formula & space group & method & remark & result \\
\hline
cubic F6 Ni1 Zr1 & Fm-3m & r2SCAN meta-GGA & - & conventional cell volume (Z = 4) 511.4 Å³ \\
HfSSe & P3m1 & optB88-vdW & - & volume of the conventional unit cell (Z = 1) 71.94 Å³ \\
rhombohedral Co1 Mn1 & R-3m & SevenNet-0 (machine-learned potential) & not the ground state & conventional cell volume (hexagonal axes, Z = 3) 62.27 Å³ \\
rhombohedral Al1 As3 Ga4 P2 & R3m & GFN1-xTB (tight binding) & - & cell volume (hexagonal axes) 687.7 Å³; number of formula units Z 3 \\
monoclinic Al2 As1 Ga3 Sb4 & Cm & PET-OMAD-S (machine-learned potential) & - & unit cell volume (20 atoms) 550.0 Å³ \\
monoclinic Br3 Cs2 F6 Rb1 & C2/m & r2SCAN meta-GGA & - & conventional cell volume (24 atoms) 713.1 Å³; volume per atom 29.71 Å³ \\
tetragonal C1 N1 Ti1 V1 & P4/mmm & DFT (PBEsol) & - & cell volume V (4 atoms) 36.40 Å³ \\
trigonal Ge2 La1 Li1 Pt2 & P-3m1 & r2SCAN meta-GGA & - & volume of the unit cell (6 atoms) 111.5 Å³; volume per atom 18.58 Å³ \\